{"compound": "HfVP", "space_group": "Pnma", "system": "spin-orbit: if heavy", "method": "the Boltzmann equation for a metal (on r2SCAN's electron-phonon coupling, with PBEsol's spin-orbit correction)", "phonon-limited electrical resistivity at 300 K [μΩ-cm]": 43.96, "r2SCAN electron-phonon resistivity at 300 K in the lowest-resistivity direction, including any SOC correction [μΩ-cm]": 40.06, "ρ_max/ρ_min over directions (r2SCAN, SOC-corrected where applicable)": 1.34, "electron mean free path at 300 K [nm]": 6.1, "Drude relaxation time at 300 K (r2SCAN, with any spin-orbit correction) [fs]": 16.4, "electrical resistivity of a square nanowire 8 nm wide at 300 K (r2SCAN, with any SOC correction) [μΩ-cm]": 67.1}